Calculated properties

Q: What does DFT (PBE) give for Cd4 O4 Sb1 Y1 in P4/mmm?
A: The volume of the unit cell is 184.7 Å³ and the number of atoms in the cell is 10.

Task: estimate the DFT (r2SCAN) result for W2VC3 in Cm.
Answer: volume of the unit cell 120.4 Å³ and number of atoms in the cell 12